DFT results

We ran r²SCAN on Mg<sub>3</sub>Pt<sub>5</sub>O<sub>12</sub> (#47) (spin polarisation off) and found that its calculated E<sub>g</sub> is 0.40 eV. We ran DD-RSH-CAM with spin-orbit coupling on Cs<sub>2</sub>I<sub>5</sub>Br (#8) and found that its calculated E<sub>g</sub> is 2.95 eV.